Within r2SCAN+rVV10, Ca₃MoO₆ (R3̄, no. 148) is found to have an atomic volume of 13.7 Å^3/atom. N-type conduction in Mg₂SeS (I4̄2d, no. 122) was studied in r2SCAN+SOC, where its Seebeck coefficient at 300 K and a carrier concentration of 1e+18 cm⁻³ equals -313 μV K⁻¹, its Seebeck coefficient at 300 K and a carrier concentration of 1e+19 cm⁻³ equals -136 μV K⁻¹ and its Seebeck coefficient at 300 K and a carrier concentration of 1e+20 cm⁻³ equals -39 μV K⁻¹. BN on Mo0.25W0.75Te2 was studied in r2SCAN+rVV10 with HSE06 band edges, where its conduction-band edge of BN above that of Mo₀.₂₅W₀.₇₅Te₂ equals 2.50 eV. Ta₂Te₃Se (P3̄m1, no. 164) was studied in DFT (LDA) (remark: doubtful: it includes the strain energy of another functional's geometry), where its mixing energy relative to TaSe₂ and TaTe₂ in the P3̄m1 structure equals 7.351 meV per atom. Sr₂InGaO₅ (Cmc2₁, no. 36) was studied in DFT-r2SCAN, where its n-type DOS effective mass equals 0.33 m0, its N_c at 300 K equals 4.8e+18 cm⁻³, its ΔE to next CB equals 1.24 eV, its hole effective mass m_p* equals 2.9 m0, its hole DOS effective mass equals 8.0 m0 and its valence band effective density of states N_v at 300 K equals 5.6e+20 cm⁻³. C₇H₇NO₃S (P1̄, no. 2) (under 2 GPa) was studied in r2SCAN+D3(BJ) (remark: without LO-TO splitting), where its highest optical phonon frequency at Γ equals 3258 1/cm. Within r2SCAN+rVV10, C₁₁H₁₄Cl₂O (P2₁, no. 4) is found to have a per-atom electron population of the occupied C(2p) states of 2.8, a mean energy of the filled carbon 2p states measured from the valence band edge of -4.48 eV, a per-atom electron population of the occupied H(1s) states of 0.7, a mean energy of the filled hydrogen 1s states measured from the valence band edge of -4.95 eV, a per-atom electron population of the occupied O(2p) states of 4.6 and a mean energy of the filled oxygen 2p states measured from the valence band edge of -2.95 eV. Cs7Ca2H11 (I4/mmm) was studied in an estimate of Ce³⁺'s light (r2SCAN+U ΔSCF and a learned potential's force constants, scaled to measurement), where its estimated Ce³⁺ 5d–4f photoluminescence (PL) energy equals 1.97 eV. Ba₂TcH₇ (Cm, no. 8) was studied in DFT-PBEsol, where its a-axis lattice constant equals 7.922 Å, its unit cell dimension b equals 8.576 Å, its unit-cell parameter c equals 5.659 Å, its mass density equals 4.587 g/cc, its average nearest-neighbor distance ⟨d_NN⟩ equals 1.883 Å and its lattice angle β of the conventional cell equals 134.4 degrees. Within r2SCAN+U, FeSO₃ (ferrous sulphite) (R3̄, no. 148) (for T = 300 K) is found to have a κ_L ∥ a (within one 100 nm grain) of 1.8 W m-1 K-1, an intragranular κ_lat along the b axis (grain size 100 nm) of 1.8 W m-1 K-1 and a c-axis κ_ph within one 100 nm crystallite of 2.0 W m-1 K-1. Within DFT-r2SCAN, CaAu₃Ge₂ (C2/m, no. 12) is found to have a density of electronic states at ε_F of 0.32 per eV per atom. antifluorite Mg2Ge (Fm-3m) was studied in RPBE, where its low-frequency dielectric constant equals 25.5. In experiments on it, the static permittivity is 21.7. Within r2SCAN+rVV10, TlPa2Cl8 (P-1) is found to have a bare plasma frequency ω_pl of 0.27 eV, a √⟨v_F²⟩ of 0.54 ×10⁵ m/s, an interconnect figure of merit ρλ of 394 ×10⁻¹⁶ Ω m², a lowest plasma frequency ω_p of 0.16 eV, a largest principal plasma frequency of 0.38 eV and a ρλ product along the best axis of 208 ×10⁻¹⁶ Ω m². NiCu₂Al₂ (Cm, no. 8) was studied in DFT-r2SCAN, where its mean density of states in a window of roughly ±0.2 eV centred on E_F equals 0.268 states/eV per atom. Within r2SCAN+rVV10 with HSE06 band edges, antisite K on the Zn sublattice in K₄ZnAs₂ (R3̄m) (at the allowed chemical potentials that minimize its formation energy) is found to have an E_form (E_F at midgap) of 0.59 eV. interstitial H at the ZrB₂(0001)/GaN(0001) interface (at a coverage of 2.85 × 10¹⁴ atoms cm⁻²) was studied in DFT-r2SCAN (remark: a lone dopant may differ; an idealized interface; this method failed its lab check on Si and Ge), where its Δφ_Bn, doped minus clean interface equals -0.26 eV. Pm on the In site (PmIn) in stannite CuZn₂InSe₄ (growth conditions giving the lowest defect formation energy) was studied in r2SCAN with HSE06 band edges, where its E_form (E_F at midgap) equals 1.25 eV. Zn₂GaTe₄ (I4̄2m, no. 121) was studied in r2SCAN+rVV10, where its real dielectric function ε_1(633 nm) equals 5.3 and its Im(ε) at 633 nm equals 1.0. Within DFT-r2SCAN, Zr2Cu4As5 (I4/mmm) is found to have a partial DOS of Zr 4d states at E_F per eV and Zr atom of 0.45, a partial DOS of Cu 3d states at E_F per eV and Cu atom of 0.084, a partial DOS of As 4s states at E_F per eV and As atom of 0.022 and a partial DOS of As 4p states at E_F per eV and As atom of 0.18. Pd₈Sn₂Bi (C2/m, no. 12) was studied in DFT-r2SCAN, where its Fermi-level density of states g(E_F) in the presence of SOC equals 0.41 per eV per atom. Within DFT-HSE06, YAuOS (Cmme, no. 67) is found to have a theoretical lowest direct band-gap energy E_dir of 1.149 eV. Within DFT-r2SCAN, Mn₂FeGa₃ (P4/mmm, no. 123) is found to have a compression modulus of 113 GPa. Sr₃Al (P4/mmm, no. 123) was studied in DFT-r2SCAN, where its elastic constant C11 equals 34.9 GPa, its elastic constant C12 equals 7.4 GPa, its elastic constant C13 equals 13.1 GPa, its elastic constant C33 equals 25.2 GPa, its elastic constant C44 equals 13.6 GPa and its elastic constant C66 equals 13.5 GPa. Within DFT-HSE06, MgZn₂Se₃ (Cmc2₁, no. 36) is found to have a theoretical energy band gap of 2.88 eV.